Simulation summary

According to r2SCAN meta-GGA, V4SbSe8 [I-4m2] has a resistivity times mean free path along worst axis of 63.9 ×10⁻¹⁶ Ω m² and a spin polarisation of current of -40 %.

At the r2SCAN+rVV10 level, K3YAc2Te6 [C2/m] shows an energy above hull of 11 meV/atom, a cohesive energy of 4.20 eV/atom, a density of 5.08 g/cm³ and a formation energy with spin-orbit coupling of -1.710 eV/atom.

According to r2SCAN+rVV10, ordered Hg0.5Cd0.5Se [Pmn21] has a formation energy of -0.47 eV per atom.

According to r2SCAN meta-GGA, ordered CaNi2Ge0.5Si0.5 [P-3m1] has a wavelength (dip in reflectance) of 530 nm and a reflectance (dip in reflectance) of 42 %.

According to r2SCAN meta-GGA, CaY3In2 [Pmma] has a mean Bader charge (Ca) of 1.21 e, a mean Bader charge (Y) of 1.25 e and a mean Bader charge (In) of -2.49 e.

At the r2SCAN meta-GGA level, YMnSi2 [P21/m] shows a plasma frequency of 2.62 eV, a rms Fermi velocity of 3.39 ×10⁵ m/s, a resistivity times mean free path of 25.4 ×10⁻¹⁶ Ω m², a lowest plasma frequency of 2.18 eV, a highest plasma frequency of 3.02 eV and a resistivity times mean free path along best axis of 20.2 ×10⁻¹⁶ Ω m².

At the r2SCAN and r2SCAN+rVV10 level, Y3In3HfSe8 [R-3m] shows a highest polar longitudinal frequency of 230 cm-1.

According to r2SCAN meta-GGA, the (10-10) surface of CeGa2 [P6/mmm] (ending in Ga over Ce) has a moment within spheres of topmost atoms (Ce) of 1.06 μB.

According to r2SCAN meta-GGA, Cs2PtHg [P-3m1] has a states at the Fermi level per eV per atom of its element (Pt 5d) of 0.077 and a states at the Fermi level per eV per atom of its element (Hg 5d) of 0.009.

According to r2SCAN with HSE06 band edges, a S vacancy defect in K3Ge(OH)S3·H2O [P-1] (Wyckoff position 2i (0.23, 0.27, 0.91)) (remark: further charges may be stable) has a zero phonon line (electron capture at charge +2) of 2.15 eV and a relaxation energy (electron capture at charge +2) of 1.49 eV.

At the r2SCAN meta-GGA level, La2Rh4Ga3Ge [P-4m2] shows a mean Bader charge (La) of 1.62 e, a mean Bader charge (Rh) of -0.97 e, a mean Bader charge (Ga) of 0.21 e and a mean Bader charge (Ge) of -0.01 e.

At the r2SCAN+U level, KPbPu2Cl8 [P2/m] shows a calculated band gap with spin-orbit coupling of 0.00 eV.

According to r2SCAN with spin–orbit coupling, monoclinic NaSbS2 has a undoped conductivity over relaxation time (600 K) of 8.8e-05 ×10¹⁸ per Ω m s and a undoped conductivity over relaxation time (900 K) of 0.0071 ×10¹⁸ per Ω m s.

According to r2SCAN+rVV10, AgSeCl4 [C2/c] has a volume of 25.1 Å³ per atom.

According to r2SCAN meta-GGA, Sr3NiGa3 [C2/m] has a bulk modulus of 36 GPa.

At the r2SCAN+rVV10 level, Tl2ScCl5 [Cmcm] shows a nearest neighbours (Sc–Cl) of 2.42 Å and a nearest neighbours (Tl–Cl) of 2.99 Å.